{"compound": "monoclinic GaO4Sb", "space_group": "P2/c", "method": "HSE06", "net magnetic moment [μB/atom]": 0.00}
{"compound": "cubic Ba3NPo", "space_group": "Pm-3m", "method": "r²SCAN+rVV10", "remark": "metallic, and in good metals electrons carry most of the heat", "Debye mean of the sound speeds [km/s]": 2.08, "highest sound speed in any direction [km/s]": 3.40, "lowest sound speed in any direction [km/s]": 1.75, "acoustic impedance of a polycrystal [MRayl]": 20.5, "least lattice thermal conductivity at 300 K by Cahill's model [W/(m K)]": 0.37}
{"compound": "ZnTe", "space_group": "F-43m", "method": "PBE0@PBE", "calculated smallest direct gap [eV]": 2.919, "experimental value": "band gap = 2.25 eV (sphalerite, at Γ)"}
{"compound": "orthorhombic O8Sn3W", "space_group": "Immm", "method": "PET-OMAD-S (machine-learned potential)", "elastic Debye temperature [K]": 453.1}
{"compound": "cubic AgAlCu", "space_group": "F-43m", "system": "at the lattice parameters of RuCuAl", "method": "PBEsol", "calculated band gap [eV]": 0.00}
{"compound": "monoclinic Cs2HfO3", "space_group": "C2/m", "method": "HSE06", "calculated least direct gap [eV]": 4.14}
{"compound": "trigonal Bi2O2S", "space_group": "P-3m1", "method": "PBEsol", "lowest optical phonon at the zone centre (negative if imaginary) [cm⁻¹]": 70.61}
{"compound": "NaSnSi", "space_group": "P4/nmm", "method": "LDA", "calculated band gap [eV]": 0.00}
{"compound": "hexagonal AuBa2PtSb2", "space_group": "P-6m2", "method": "r²SCAN+rVV10", "calculated band gap [eV]": 0.00}
{"compound": "hexagonal O3ScY", "space_group": "P63/mmc", "system": "ε_biax = +2.4% in the (10-10) plane, all other strains zero", "method": "PBE", "mean distance to the nearest neighbour [Å]": 2.141, "shortest distance from O to its first shell of neighbours [Å]": 2.079, "longest distance from O to its first shell of neighbours [Å]": 2.348}
{"compound": "Ni3Cu3Sn2", "space_group": "P-6m2", "method": "PBEsol", "formation energy [eV/atom]": -0.12}
{"compound": "cubic IrTeY", "space_group": "F-43m", "method": "r2SCAN", "formation energy [eV/atom]": -1.01}